DFT results

According to r2SCAN, Ga2NbO8Ta (Cmmm, No. 65) has a conventional cell volume (24 atoms) of 261.1 Å³.
At the LDA level, C15 Mo2Zr shows a volume of the unit cell of 419.3 Å³, a number of atoms in the cell of 24 and a volume per atom of 17.47 Å³.
At the r2SCAN+rVV10 level, Au2InAlTe4 (I-4) shows a unit cell volume of 498.1 Å³, a number of atoms in the cell of 16 and a volume per atom of 31.13 Å³.
According to r2SCAN+U, EuMnO3 (Pnma) has a cell volume (20 atoms) of 227.6 Å³ and a volume per atom of 11.38 Å³.
According to r2SCAN+U+rVV10, Na2CdMnBr6 (R3) has a unit-cell volume (hexagonal axes) of 822.6 Å³ and a number of atoms in the cell of 30.
At the r2SCAN level, BeCMn2 (R-3m, No. 166) shows a volume of the conventional unit cell (hexagonal axes) of 120.7 Å³ and a number of formula units Z of 3.
At the r2SCAN level, Ge3Ni4SnY2 (P-4m2, No. 115) shows a cell volume of 165.4 Å³, a number of formula units Z of 1 and a volume per atom of 16.54 Å³.
According to r2SCAN+rVV10, Pt3S4Zn (P-43n, No. 218) has a unit cell volume (Z = 2) of 270.2 Å³.
According to SevenNet-0 (machine-learned potential), Al2CuRh (P4/mmm, No. 123) (remark: doubtful: it relaxed to a cell whose proportions differ from the given one's by over 8%) has a volume of the conventional unit cell of 53.84 Å³, a number of formula units Z of 1 and a volume per atom of 13.46 Å³.
According to AM05, AgBa2LiP2 (P-6m2, No. 187) has a volume of the unit cell of 150.1 Å³ and a number of formula units Z of 1.
According to AM05, As2Au2BaCa (P-3m1, No. 164) has a cell volume of 146.5 Å³ and a number of formula units Z of 1.
According to PBEsol, Ag9InSn2 (P-6m2, No. 187) has a unit cell volume of 222.9 Å³ and a number of formula units Z of 1.